DFT results

MACE-MPA-0 (machine-learned potential) run on ZrCuAl [P63/mmc] finished: lowest q = 0 optical phonon frequency ν_opt (minus sign if imaginary) = -53.42 cm^-1
SevenNet-l3i5+D3(BJ) (machine-learned potential) run on MgNaSbI₆ [P312, no. 149] finished: lowest q = 0 optical phonon frequency ν_opt (minus sign if imaginary) = 23.61 cm^-1
HSEsol run on MgCaGe [P4/nmm, no. 129] finished: lowest q = 0 optical phonon frequency ν_opt (minus sign if imaginary) = 112.8 cm^-1
DFT-HSE06 run on AlIn₃SbP₃ [Pmm2, no. 25] finished: lowest q = 0 optical phonon frequency ν_opt (minus sign if imaginary) = 64.08 cm^-1
DFT-r2SCAN run on Pt₂VNb [P4/mmm, no. 123] finished: lowest q = 0 optical phonon frequency ν_opt (minus sign if imaginary) = 84.74 cm^-1
DFT-PBEsol run on K2Sn2PSb [P3m1], on the lattice of Rb2Sn2PSb finished: lowest q = 0 optical phonon frequency ν_opt (minus sign if imaginary) = 30.02 cm^-1
WC run on MgCl2, sheet, +0.5% biaxial strain in its plane finished: lowest q = 0 optical phonon frequency ν_opt (minus sign if imaginary) = 155.2 cm^-1
DFT-PBEsol run on InGa2Al3P6 [P-4m2] finished: lowest q = 0 optical phonon frequency ν_opt (minus sign if imaginary) = 59.37 cm^-1, average high-frequency dielectric constant = 9.519, average lattice thermal conductivity at room temperature = 28.29 W/m-K, κ_L perpendicular to c at room temperature = 33.32 W/m-K, κ_L,c(300 K) = 18.23 W/m-K, mean phonon thermal conductivity κ_ph at room temperature, excluding phonon-isotope scattering = 28.64 W/m-K
GFN1-xTB (tight binding) run on wurtzite InAs [P63mc], +1.6% uniaxial strain along [0001], other dimensions held finished: lowest q = 0 optical phonon frequency ν_opt (minus sign if imaginary) = 20.54 cm^-1
DFT-r2SCAN run on SnCo₂LaSi [I4mm, no. 107] finished: lowest q = 0 optical phonon frequency ν_opt (minus sign if imaginary) = 125.0 cm^-1
MACE-MPA-0 (machine-learned potential) run on SnCdCu₂SSe₃ [Cm, no. 8], uniaxially strained by +1% along [010] finished: lowest q = 0 optical phonon frequency ν_opt (minus sign if imaginary) = 50.46 cm^-1
DFT-r2SCAN run on Al₂In₃Sb₂As₃ [R3m, no. 160], uniaxially strained by +1% along [11̄00] finished: lowest q = 0 optical phonon frequency ν_opt (minus sign if imaginary) = 30.52 cm^-1
MACE-MPA-0 (machine-learned potential) run on RhNbTaTi [F4̄3m, no. 216] finished: lowest q = 0 optical phonon frequency ν_opt (minus sign if imaginary) = 138.2 cm^-1
DFT-PBEsol run on yuanjiangite (SnAu) finished: lowest q = 0 optical phonon frequency ν_opt (minus sign if imaginary) = 53.37 cm^-1, phonon-limited basal-plane resistivity at room temperature = 9.818 uOhm cm, phonon-limited resistivity along the c axis at room temperature = 13.70 uOhm cm, electron-phonon coupling strength λ = 0.486, electron mean free path λ (300 K) = 10.56 nm [lab value: resistivity 11.1 μΩ cm (298 K), resistivity 8 μΩ cm (298 K)]
DFT-HSE06 run on WTiSi [P4/nmm, no. 129] finished: lowest q = 0 optical phonon frequency ν_opt (minus sign if imaginary) = 115.0 cm^-1
PET-MAD-S 1.6 (machine-learned potential) run on hexagonal hafnium diboride finished: lowest q = 0 optical phonon frequency ν_opt (minus sign if imaginary) = 424.3 cm^-1